First-principles data

- scheelite-type scandium orthovanadate (space group I4₁/a), Mo substitutional on vanadium (Mo_V): r²SCAN with HSE06 band edges (+/0) defect level above the top of the valence band 3.15 eV, (+/0) defect level below the bottom of the conduction band 0.83 eV
- ordered PbI₁.₅Br₀.₅ (space group P-3m1): r²SCAN-L heat of formation -0.75 eV/atom
- lithium indium double molybdate (space group C2/c): r2SCAN meta-GGA m_h* (7° from c) 2.7 mₑ, m_h* (7° from a*) 5.1 mₑ, b-axis hole mass m_h,b 5.5 mₑ
- CuFe₂Zr₃, slab model of the (110) surface, thickness of about 9 Å, with substitution of the outermost Cu by Zn: DFT (PBEsol) calculated energy gap 0.00 eV
- AgSb₄Y₂ (space group P-4m2): r²SCAN+rVV10 N(E_F) 0.40 per eV per atom
- AgAs₂O₈Ta (space group P-3m1): r2SCAN meta-GGA volume per atom 13.9 A^3/atom
- Ru₅Si₄Zn (space group P4/mmm): r2SCAN meta-GGA mean atoms-in-molecules (AIM) charge on Ru -0.78 e, mean atoms-in-molecules (AIM) charge on Zn 0.36 e, mean atoms-in-molecules (AIM) charge on Si 0.88 e
- AuSn₃Sr₃ (space group C2/m), (010) surface, terminated by AuSn3Sr3 over AuSn3Sr3: r2SCAN meta-GGA surface energy per unit area 0.85 J m-2
- FeP₂ (010) [Pnnm] deposited on CuInSe₂ (101) [I-42d]: r²SCAN+rVV10 with HSE06 band edges VBO (FeP₂ relative to CuInSe₂) -0.526 eV, CBO (FeP₂ relative to CuInSe₂) 0.346 eV
- Cu₂K₂Te₄Th (space group C2/m): r²SCAN+rVV10 effective mass of electrons 0.59 mₑ
- non-crystalline Si₀.₆₉Ca₀.₃₁O₀.₆₄₄N₀.₆₉₇: r²SCAN+rVV10 (remark: a learned potential made the glass) average BEC of Ca 2.40 e, average BEC of N -2.30 e, average BEC of O -1.97 e, average BEC of Si 3.09 e
- SiO2 (space group P21/c), (001) surface, ending in O over SiO, from the bulk band edges: HSE06 hybrid DFT surface ionization potential 8.52 eV; vs expt.: SiO2 (amorphous): surface ionisation energy = 9.4 eV